Computed values

| crystal | space group | functional | result |
|---|---|---|---|
| CsRbSiTe3 | #12 | r2SCAN+rVV10 | unit cell volume (24 atoms) 1006 Å³; volume per atom 41.90 Å³ |
| Mg4PdCu2 | R-3m | HISS | unit cell volume (hexagonal axes, 21 atoms) 371.2 Å³ |
| HgNpSnCl6 | #149 | r2SCAN+rVV10 | unit-cell volume 327.9 Å³; number of formula units Z 1; volume per atom 36.43 Å³ |
| Hf2ZrCoCu2Al3 | #38 | MACE-MPA-0 (machine-learned potential) | cell volume (18 atoms) 289.2 Å³; volume per atom 16.07 Å³ |
| Al3B5N5P3 | Cm | rVV10 | unit cell volume 357.4 Å³; number of atoms in the cell 32; volume per atom 11.17 Å³ |
| BSO4F | #9 | r2SCAN | unit cell volume (28 atoms) 315.6 Å³; volume per atom 11.27 Å³ |
| AgZnSiO2(BO3) | #82 | r2SCAN | unit-cell volume 1082 Å³; number of atoms in the cell 72; volume per atom 15.03 Å³ |
| K3RbAg2Sb2 | #6 | PBEsol | volume of the conventional unit cell 271.7 Å³; number of formula units Z 1 |
| NiAs-type MgSe | - | PBEsol | conventional cell volume (4 atoms) 81.00 Å³ |
| wurtzite InN | P63mc | LAK | unit-cell volume (Z = 2) 64.85 Å³ |
| GeSi5C2 | Amm2 | GFN1-xTB (tight binding) | cell volume V 263.9 Å³; number of atoms in the cell 16 |
| Tl2CdSnSe4 | I-42m | revPBE | unit cell volume (16 atoms) 507.7 Å³ |